Simulation summary

Q: What does PET-MAD-S 1.6 (machine-learned potential) give for BiSbTe [Pnma]?
A: The bulk elastic modulus is 22 GPa.

Q: What does r²SCAN give for Sc3Mg2Ag [P4/mmm]?
A: The bulk elastic modulus is 60 GPa.